Simulation summary

La₄Ge₂Sb [I4̄2d]; r2SCAN; B 50.3 GPa
SbO(PO₄) [P2₁2₁2₁]; r2SCAN; B 76.9 GPa
Ga₂SbP [P4̄m2]; r2SCAN+rVV10; B 69.3 GPa
Sr15Ca4Mg [P4/mmm]; r2SCAN; B 12.9 GPa